First-principles data

| formula | space group | functional | remark | result |
|---|---|---|---|---|
| Be2Sn2As3P | C2 | r2SCAN + SOC | The undoped crystal's own electrons and holes change the coefficient by 10 μV/K or more up to 10¹⁸ per cm³ at 900 K, and the second set's often at heavier doping and lower temperature too. Those values hang on the gap, and on giving electrons and holes the same relaxation time. r2SCAN usually makes a gap too narrow. HSE06 gives these bands a gap of 1.26 eV | undoped carriers of each sign (600 K) 4.9e+15 per cm³; undoped carriers of each sign (900 K) 2.1e+17 per cm³ |
| CaLaON | P4/mmm | HSE06 + SOC | - | undoped carriers of each sign (600 K) 5.9e+15 per cm³; undoped carriers of each sign (900 K) 2.2e+17 per cm³ |
| Ag3NbSe2S2 | Cmm2 | r2SCAN + SOC | - | undoped carriers of each sign (900 K) 1.1e+16 per cm³ |
| Ag2HgSiTe4 | I-42m | r2SCAN + SOC | The undoped crystal's own electrons and holes change the coefficient by 10 μV/K or more up to 10¹⁸ per cm³ at 300 K, up to 10¹⁹ at 600 K and up to 10²⁰ at 900 K, and the second set's often at heavier doping and lower temperature too. Those values, of which some even have their sign reversed, hang on the gap, and on giving electrons and holes the same relaxation time. r2SCAN usually makes a gap too narrow. HSE06 gives these bands a gap of 0.48 eV | undoped carriers of each sign (300 K) 2.2e+17 per cm³; undoped carriers of each sign (600 K) 2.8e+18 per cm³; undoped carriers of each sign (900 K) 1.2e+19 per cm³ |
| AuGeP | C2 | r2SCAN + SOC | The undoped crystal's own electrons and holes change the coefficient by 10 μV/K or more up to 10¹⁸ per cm³ at 600 K and up to 10¹⁹ at 900 K, and the second set's often at heavier doping and lower temperature too. Those values hang on the gap, and on giving electrons and holes the same relaxation time. r2SCAN usually makes a gap too narrow. HSE06 gives these bands a gap of 0.57 eV | undoped carriers of each sign (300 K) 4.9e+15 per cm³; undoped carriers of each sign (600 K) 8e+17 per cm³; undoped carriers of each sign (900 K) 7.1e+18 per cm³ |
| Cd4OS3 | Pmn2_1 | r2SCAN + SOC | The undoped crystal's own electrons and holes change the coefficient by 10 μV/K or more up to 10¹⁸ per cm³ at 900 K, and the second set's often at heavier doping and lower temperature too. Those values hang on the gap, and on giving electrons and holes the same relaxation time. r2SCAN usually makes a gap too narrow. HSE06 gives these bands a gap of 1.77 eV | undoped carriers of each sign (600 K) 4.6e+14 per cm³; undoped carriers of each sign (900 K) 3.9e+16 per cm³ |
| Ba3CaBi2O9 | P-3m1 | r2SCAN + SOC | The undoped crystal's own electrons and holes change the coefficient by 10 μV/K or more up to 10¹⁹ per cm³ at 600 K and up to 10²⁰ at 900 K, and the second set's often at heavier doping and lower temperature too. Those values, of which some even have their sign reversed, hang on the gap, and on giving electrons and holes the same relaxation time. r2SCAN usually makes a gap too narrow. HSE06 gives these bands a gap of 1.38 eV | undoped carriers of each sign (300 K) 9.5e+14 per cm³; undoped carriers of each sign (600 K) 5.6e+17 per cm³; undoped carriers of each sign (900 K) 5.9e+18 per cm³ |
| Si2TeSe3 | Cm | r2SCAN + SOC | - | undoped carriers of each sign (900 K) 1.2e+16 per cm³ |
| Y3CuGeSe7 | P6_3 | HSE06 + SOC | - | undoped carriers of each sign (900 K) 5e+14 per cm³ |
| BaAl2P2 | P2_1/c | r2SCAN + SOC | The undoped crystal's own electrons and holes change the coefficient by 10 μV/K or more up to 10¹⁸ per cm³ at 900 K, and the second set's often at heavier doping and lower temperature too. Those values hang on the gap, and on giving electrons and holes the same relaxation time. r2SCAN usually makes a gap too narrow. HSE06 gives these bands a gap of 1.56 eV | undoped carriers of each sign (600 K) 8.4e+14 per cm³; undoped carriers of each sign (900 K) 1.1e+17 per cm³ |
| La2Pd2O5 | P4_2/m | r2SCAN + SOC | The undoped crystal's own electrons and holes change the coefficient by 10 μV/K or more up to 10¹⁸ per cm³ at 900 K, and the second set's often at heavier doping and lower temperature too. Those values hang on the gap, and on giving electrons and holes the same relaxation time. r2SCAN usually makes a gap too narrow. HSE06 gives these bands a gap of 2.84 eV; The holes are so heavy that they may hop rather than move in bands, which the calculation assumes | undoped carriers of each sign (900 K) 9e+16 per cm³ |
| K2GeAs2 | Ibam | r2SCAN + SOC | The undoped crystal's own electrons and holes change the coefficient by 10 μV/K or more up to 10¹⁸ per cm³ at 900 K, and the second set's often at heavier doping and lower temperature too. Those values hang on the gap, and on giving electrons and holes the same relaxation time. r2SCAN usually makes a gap too narrow. HSE06 gives these bands a gap of 1.58 eV | undoped carriers of each sign (600 K) 4.4e+15 per cm³; undoped carriers of each sign (900 K) 3.5e+17 per cm³ |
| CdZnTe2 | P-4m2 | HSE06 + SOC | - | undoped carriers of each sign (900 K) 1.1e+15 per cm³ |
| L21 Ru2NbAl | - | r2SCAN + SOC | The undoped crystal's own electrons and holes change the coefficient by 10 μV/K or more up to 10²⁰ per cm³ at 300 K, up to 10²⁰ at 600 K and up to 10²⁰ at 900 K, and the second set's often at heavier doping and lower temperature too. Those values hang on the overlap, and on giving electrons and holes the same relaxation time. HSE06 gives these bands a gap of 0.19 eV | undoped carriers of each sign (300 K) 8.2e+19 per cm³; undoped carriers of each sign (600 K) 1.1e+20 per cm³; undoped carriers of each sign (900 K) 1.6e+20 per cm³ |
| hafnium silicon selenide | P4/nmm | r2SCAN + SOC | The undoped crystal's own electrons and holes change the coefficient by 10 μV/K or more up to 10²¹ per cm³ at 300 K, up to 10²¹ at 600 K and up to 10²¹ at 900 K, and the second set's often at heavier doping and lower temperature too. Those values, of which some even have their sign reversed, hang on the overlap, and on giving electrons and holes the same relaxation time. r2SCAN can close a real gap. HSE06 gives these bands no gap | undoped carriers of each sign (300 K) 5.9e+20 per cm³; undoped carriers of each sign (600 K) 6.3e+20 per cm³; undoped carriers of each sign (900 K) 7.1e+20 per cm³ |
| YMgInS4 | Imma | r2SCAN + SOC | The undoped crystal's own electrons and holes change the coefficient by 10 μV/K or more up to 10¹⁸ per cm³ at 900 K, and the second set's often at heavier doping and lower temperature too. Those values hang on the gap, and on giving electrons and holes the same relaxation time. r2SCAN usually makes a gap too narrow. HSE06 gives these bands a gap of 1.69 eV | undoped carriers of each sign (600 K) 4.4e+14 per cm³; undoped carriers of each sign (900 K) 4.2e+16 per cm³ |